Computed values

Crystal, Space group, Functional, Remark, Result
ZrHf2CN2, "C2, #5", SevenNet-0 (machine-learned potential), -, unit cell volume 293.0 Å³; number of atoms in the cell 24; volume per atom 12.21 Å³
rubidium tungsten chloride Rb2WCl6, "Fm-3m, #225", SevenNet-l3i5 (machine-learned potential), -, unit cell volume 1086 Å³; number of formula units Z 4; volume per atom 30.18 Å³
silver zinc indium telluride AgZn2InTe4, "I-42m, #121", HSEsol, -, cell volume V 484.6 Å³; number of atoms in the cell 16
magnesium zinc telluride MgZnTe2, "I-42d, #122", LDA, -, volume of the unit cell 481.5 Å³; number of formula units Z 4
Cu16FeIn7O32, C2, r²SCAN+U, -, volume of the unit cell 1146 Å³; number of formula units Z 2
Zn2SSe, "I-42d, #122", MACE-MPA-0 (machine-learned potential), -, unit-cell volume 350.8 Å³; number of formula units Z 4
Mn2Fe2Co intermetallic, "Cm, #8", PBEsol, -, unit-cell volume (10 atoms) 101.3 Å³
sodium rhodanide, "Pnma, #62", r²SCAN+rVV10, -, volume of the unit cell 287.2 Å³; number of formula units Z 4
vanadium aluminum boride VAlB4, "P6/mmm, #191", r2SCAN, -, unit cell volume (Z = 1) 48.96 Å³
Y4SbSe3, "Cmmm, #65", r²SCAN+rVV10, -, unit cell volume 401.6 Å³; number of formula units Z 2
Pt2TaS2Se4, "P3m1, #156", rev-vdW-DF2, -, volume of the unit cell (Z = 1) 188.0 Å³
potassium copper iodide KCuI3, "P63/mmc, #194", PBE, -, cell volume (10 atoms) 368.2 Å³
iron trigallide, "P42/mnm, #136", MACE-MPA-0+D3(BJ) (machine-learned potential), -, conventional cell volume (16 atoms) 243.9 Å³; volume per atom 15.25 Å³
SrMgCoGa2 intermetallic, "P4/mmm, #123", MACE-MPA-0 (machine-learned potential), -, cell volume (Z = 1) 106.4 Å³
Ti6Fe5Ir intermetallic, "Immm, #71", r2SCAN, -, cell volume V 322.8 Å³; number of formula units Z 2
Fe6Pd intermetallic, "Cmmm, #65", r2SCAN, -, cell volume V (Z = 8) 692.2 Å³; volume per atom 12.36 Å³
NbTiCP, "P4/mmm, #123", MACE-MPA-0 (machine-learned potential), -, unit cell volume 51.29 Å³; number of formula units Z 1
actinium thorium tin sulfide Ac2ThSnS3, "Cc, #9", r²SCAN+rVV10, -, cell volume (Z = 4) 764.1 Å³
calcium mercury bromide Ca2HgBr6, "C2/m, #12", rev-vdW-DF2, -, unit cell volume (Z = 2) 564.5 Å³
tantalum platinum germanide TaPtGe, "Pnma, #62", HSE06, -, cell volume V 190.6 Å³; number of atoms in the cell 12
ScCsP2Se6, "P312, #149", r²SCAN+rVV10, -, unit cell volume (10 atoms) 330.2 Å³
Ge3Zn5O8, Pm, PBE, -, unit-cell volume (Z = 1) 229.5 Å³
potassium thallium bismuth sulfide KTl2Bi3S6, "C2/m, #12", MACE-MPA-0 (machine-learned potential), -, unit cell volume 671.3 Å³; number of formula units Z 2; volume per atom 27.97 Å³
In3P2As, "I-4m2, #119", PET-OMat-S (machine-learned potential), -, cell volume V (12 atoms) 329.8 Å³; volume per atom 27.48 Å³
manganese iron boride MnFe2B, "Pnma, #62", r2SCAN, -, unit cell volume 165.0 Å³; number of formula units Z 4
β-strontium cyanamide, -, PET-OMat-S (machine-learned potential), -, volume of the unit cell (hexagonal axes) 212.1 Å³; number of formula units Z 3
Zr2Au2In, P4/mbm, PBEsol, -, unit cell volume 201.2 Å³; number of formula units Z 2; volume per atom 20.12 Å³
monoclinic aluminium niobate, -, PBEsol, -, unit-cell volume (24 atoms) 281.8 Å³
MnVF6, R-3, HSE06, doubtful: it relaxed to a cell whose proportions differ from the given one's by over 8%, "unit-cell volume (hexagonal axes, Z = 3) 361.5 Å³; volume per atom 15.06 Å³"
BaNa2SiS4, "I-42m, #121", r2SCAN, -, cell volume V 393.9 Å³; number of formula units Z 2
CaRbAt3, "P63/mmc, #194", AM05+SOC, -, unit cell volume (10 atoms) 503.3 Å³; volume per atom 50.33 Å³
Ag2CuC3N3Se3, "Cm, #8", PBEsol, -, volume of the unit cell 540.9 Å³; number of atoms in the cell 24